PET-MAD-S 1.6 (machine-learned potential) predicts that LaCuIn (P63/mmc) (remark: doubtful: the cell's symmetry or starting geometry may have kept it from a lower structure) has a unit cell volume (6 atoms) of 146.8 Å³ and a volume per atom of 24.47 Å³.
revPBE gives C1b MnPtSn a unit cell volume (12 atoms) of 245.6 Å³ and a volume per atom of 20.47 Å³.
MACE-MPA-0 (machine-learned potential) gives CuInSn2O6 (Pmm2) a unit cell volume of 145.9 Å³ and a number of atoms in the cell of 10.
DFT (PBE) gives Pb2TiNbO6 (P4/mmm) a unit cell volume (10 atoms) of 130.8 Å³.
r²SCAN+rVV10 predicts that W4Te5S3 (Cm) has a unit cell volume of 551.2 Å³, a number of atoms in the cell of 24 and a volume per atom of 22.97 Å³.
DFT (r2SCAN) gives CaTa2Ru3 (P-3m1) a unit cell volume (6 atoms) of 98.46 Å³.
PET-OMat-S (machine-learned potential) predicts that Ca2RuNi2 (Immm) has a unit cell volume (Z = 2) of 188.2 Å³.
DFT (r2SCAN) predicts that CaCoNi4 (P6/mmm) has a unit cell volume of 243.5 Å³, a number of formula units Z of 3 and a volume per atom of 13.53 Å³.
DFT (LDA) gives Xe (Fm-3m) a unit cell volume of 200.3 Å³ and a number of atoms in the cell of 4.
PET-OMat-S (machine-learned potential) predicts that GaAl2BP4 (Imm2) has a unit cell volume (Z = 2) of 297.2 Å³.
r²SCAN+U+rVV10 predicts that Ag3MoBr6Cl2 (C2/m) has a unit cell volume (Z = 2) of 623.8 Å³ and a volume per atom of 25.99 Å³.
rVV10 predicts that ZnMnSi (P4/nmm) (remark: not the ground state) has a unit cell volume of 84.21 Å³ and a number of atoms in the cell of 6.